Compound & Space group & System & Functional & Remark & Energy of formation [eV per atom] & observed \\
\hline
trigonal Al1 As1 In5 P5 & P3m1 & - & vdW-DF & doubtful: it includes the strain energy of another functional's geometry & -0.3 & - \\
orthorhombic As1 Au1 Mg2 & Amm2 & - & r²SCAN & - & -0.5 & - \\
tetragonal Br10 K1 Li1 Sn4 & I422 & - & LAK & doubtful: it includes the strain energy of another functional's geometry & -1.2 & - \\
monoclinic P3 Pa1 Sr2 & C2/m & no spin & r2SCAN+rVV10 & - & -1.4 & - \\
monoclinic Al7 Ni1 Pt2 Ru4 & C2/m & - & rVV10 & doubtful: it includes the strain energy of another functional's geometry & -0.8 & - \\
TeO3 & Pnma & - & r2SCAN+rVV10 & - & -1.0 & TeO3 (R-3c): formation enthalpy -348 kJ/mol (298 K) \\
As2S1.125Se1.875 & P21/c & random alloy & r2SCAN+rVV10 & - & -0.1 & - \\
CaMgZn17 & R3m & - & r²SCAN & - & -0.1 & - \\